First-principles data

According to r2SCAN+U + spin-orbit coupling, 2H-BaNiO3 has an intrinsic a-axis thermopower at 900 K of 475 uV/K and an undoped c-axis Seebeck coefficient at 900 K of -603 uV/K.
When FeNi3 (Pm-3m) is measured, the saturation magnetisation is 1.21 T (aged for maximum atomic ordering, approximate value). At the r2SCAN + spin-orbit coupling level, FeNi$_{3}$ intermetallic (No. 12) shows a spin magnetisation of 1.37 T.